Compound; Space group; System; Theory; Remark; Result
La2Si2O7; P1; Mg on La's site, site 1a at 0.06 0.53 0.48; r2SCAN with HSE06 band edges; further charges may be stable; "0–0 transition energy for electron capture starting from charge state 0 4.99 eV; reorganisation energy λ for electron capture by a centre of charge 0 1.42 eV; avg. phonon energy (e⁻ capture at q = 0) 73 meV; lower bound to the Huang-Rhys S factor for electron capture at a centre in charge state 0 19.5; classical barrier for electron capture by multiphonon emission at a center of charge 0 2.25 eV; PL peak position for radiative electron capture by the 0 charge state 3.57 eV"
monoclinic Ni4B3; -; -; DFT-PBEsol; -; "Eliashberg coupling constant λ 0.31; share of the total EPC constant due to the three lowest-frequency phonon branches 18 %; superconducting transition temperature 0.00 K; Tc (anisotropic) 0.00 K; renormalized Sommerfeld coefficient γ0(1 + λep) 9.5 mJ/(K² mol of formula units); N(EF) for both spins 0.44 per eV per atom"